{"formula": "Mg2Pd9Bi", "sg": "P4/mmm", "xc": "DFT-r2SCAN", "lightness (L*)": 83, "CIELAB red-green coordinate a*": 1, "b* value": 0.00, "chroma in the CIE L*a*b* colour space": 1}
{"formula": "Pd2Cu3Ag2", "sg": "C2/m, monoclinic", "xc": "DFT-r2SCAN", "lightness (L*)": 81, "CIELAB red-green coordinate a*": 1, "b* value": 6, "chroma in the CIE L*a*b* colour space": 6}
{"formula": "TaRu5", "sg": "P-62m, hexagonal", "xc": "DFT-r2SCAN", "lightness (L*)": 87, "CIELAB red-green coordinate a*": 0.00, "b* value": 2, "chroma in the CIE L*a*b* colour space": 2}
{"formula": "HfZrSnN", "sg": "P-6m2, hexagonal", "xc": "DFT-r2SCAN", "lightness (L*)": 78, "CIELAB red-green coordinate a*": -1, "b* value": -3, "chroma in the CIE L*a*b* colour space": 3}
{"formula": "MgPd4Ag4", "sg": "I4/mmm, tetragonal", "xc": "DFT-r2SCAN", "lightness (L*)": 79, "CIELAB red-green coordinate a*": 0.00, "b* value": 6, "chroma in the CIE L*a*b* colour space": 6}
{"formula": "LaNi2Ga3", "sg": "Cmcm", "xc": "DFT-r2SCAN", "lightness (L*)": 78, "CIELAB red-green coordinate a*": -2, "b* value": 4, "chroma in the CIE L*a*b* colour space": 5}
{"formula": "NbIr3In2", "sg": "P4/mmm, tetragonal", "xc": "DFT-r2SCAN", "lightness (L*)": 79, "CIELAB red-green coordinate a*": -1, "b* value": 5, "chroma in the CIE L*a*b* colour space": 5}
{"formula": "Ba2In3Al4Sn", "sg": "P-4m2", "xc": "DFT-r2SCAN", "lightness (L*)": 83, "CIELAB red-green coordinate a*": 0.00, "b* value": -2, "chroma in the CIE L*a*b* colour space": 2}
{"formula": "Y6PTe5", "sg": "C2/m, monoclinic", "xc": "r2SCAN+rVV10", "lightness (L*)": 53, "CIELAB red-green coordinate a*": 9, "b* value": 4, "chroma in the CIE L*a*b* colour space": 9}
{"formula": "YAgZn17", "sg": "R3m, rhombohedral", "xc": "DFT-r2SCAN", "lightness (L*)": 86, "CIELAB red-green coordinate a*": 0.00, "b* value": -3, "chroma in the CIE L*a*b* colour space": 3}
{"formula": "TaMnRuSi", "sg": "F-43m, cubic", "xc": "DFT-r2SCAN", "lightness (L*)": 79, "CIELAB red-green coordinate a*": -1, "b* value": 0.00, "chroma in the CIE L*a*b* colour space": 1}
{"formula": "La3CuAl3", "sg": "C2/m, monoclinic", "xc": "DFT-r2SCAN", "lightness (L*)": 82, "CIELAB red-green coordinate a*": -1, "b* value": 0.00, "chroma in the CIE L*a*b* colour space": 1}